Computed values

1. Ge7S5SeTe (R3m): DFT-r2SCAN (remark: doubtful: it relaxed to a cell whose proportions differ from the given one's by over 8%) bulk modulus B0 31 GPa
2. AlCuSeS (I212121): DFT-r2SCAN bulk modulus B0 80 GPa